crystal; space group; method; result
monoclinic Cd2MgZnS3Te; Pm; PBE; "volume of the unit cell 209.7 Å³; number of formula units Z 1"
cubic Cs2AgYCl6; Fm-3m; PBEsol; "volume of the unit cell 1181 Å³; number of formula units Z 4; volume per atom 29.51 Å³"
NaMgAsO4; I-4; r2SCAN; volume of the unit cell (Z = 2) 211.6 Å³
monoclinic Ca2Pd2Sn; C2/c; r2SCAN; "volume of the unit cell 457.2 Å³; number of formula units Z 4"
orthorhombic MoCo2B4; Immm; r2SCAN; "volume of the unit cell 113.4 Å³; number of atoms in the cell 14; volume per atom 8.102 Å³"
monoclinic Rb3U2NpTe6; C2/m; r2SCAN+rVV10; "volume of the unit cell (Z = 2) 935.3 Å³; volume per atom 38.97 Å³"
Zr4Al5B3; P-6m2; TM; "volume of the unit cell 179.8 Å³; number of formula units Z 1"
tetragonal ordered LiCl0.5Br0.5; P-4m2; PET-OMAD-S (machine-learned potential); "volume of the unit cell 88.71 Å³; number of atoms in the cell 4"
hexagonal perovskite BaNiO3; -; r2SCAN+U; "volume of the unit cell 132.1 Å³; number of formula units Z 2"
tetragonal LaZrBi; I4/mmm; PBEsol; volume of the unit cell (12 atoms) 339.1 Å³
Al2Sn2Se3S; Fmm2; PBEsol; "volume of the unit cell 793.3 Å³; number of formula units Z 4"
trigonal Cd3Se2Te; P3m1; r2SCAN-L; volume of the unit cell (Z = 2) 375.4 Å³
trigonal InGaAlP3; P3m1; PBEsol; volume of the unit cell (6 atoms) 131.5 Å³
cubic Mg3Mn20B6; Fm-3m; PBE; volume of the unit cell (Z = 4) 1224 Å³
orthorhombic IrAsTe; Pmn21; vdW-DF2; "volume of the unit cell (Z = 2) 140.4 Å³; volume per atom 23.41 Å³"
monoclinic PtPd2Ag6; C2/m; EAM (force field); "volume of the unit cell (18 atoms) 286.1 Å³; volume per atom 15.90 Å³"
monoclinic TiPtS4; P2/m; rev-vdW-DF2; "volume of the unit cell (Z = 1) 113.4 Å³; volume per atom 18.90 Å³"
MgCd3S2Se2; Amm2; PBEsol; "volume of the unit cell 412.0 Å³; number of atoms in the cell 16; volume per atom 25.75 Å³"
NaMg4TlGa2; I4/mcm; r2SCAN; "volume of the unit cell (32 atoms) 712.6 Å³; volume per atom 22.27 Å³"
orthorhombic Zr3CP; Cmcm; r2SCAN; volume of the unit cell (Z = 4) 333.2 Å³
antifluorite Na2Te; -; r2SCAN; "volume of the unit cell 383.6 Å³; number of formula units Z 4"
orthorhombic Li2TiO3; Imm2; r2SCAN; "volume of the unit cell 103.3 Å³; number of atoms in the cell 12"
trigonal SrIn2H2; P-3m1; LDA; "volume of the unit cell 89.53 Å³; number of formula units Z 1; volume per atom 17.91 Å³"
orthorhombic FeIr2NbO8; Imm2; PBEsol; "volume of the unit cell (24 atoms) 249.1 Å³; volume per atom 10.38 Å³"
rhombohedral InGaO3; R3c; PBE; "volume of the unit cell (hexagonal axes, Z = 6) 343.1 Å³; volume per atom 11.44 Å³"
orthorhombic ordered Zr0.5Ti0.5Si; Pmc21; PET-MAD-S 1.6 (machine-learned potential); volume of the unit cell (8 atoms) 130.9 Å³
trigonal W2TiMoS8; P3m1; rVV10; "volume of the unit cell 225.7 Å³; number of formula units Z 1; volume per atom 18.81 Å³"
rhombohedral Zn3Sb2P4; R-3m; r2SCAN+rVV10; "volume of the unit cell (hexagonal axes) 626.9 Å³; number of atoms in the cell 27; volume per atom 23.22 Å³"
cubic AuInSb; F-43m; PBEsol; "volume of the unit cell 296.2 Å³; number of formula units Z 4; volume per atom 24.68 Å³"
trigonal Li2SnF6; P-31m; SevenNet-0+D3(BJ) (machine-learned potential); "volume of the unit cell 99.05 Å³; number of atoms in the cell 9; volume per atom 11.01 Å³"
monoclinic Ca2ZnGa6; C2/m; r2SCAN; volume of the unit cell (Z = 2) 353.6 Å³
Pr2Zr2O5S2; I4/mmm; PBEsol; "volume of the unit cell 374.7 Å³; number of atoms in the cell 22"